According to GGA-PBE, Sc2Zn3In (R-3m) has a total spin moment of 0.00 μB per formula unit.
According to optB86b-vdW, trigonal Ta₂Se (P-3m1) has a total spin moment of 0.00 μB per formula unit.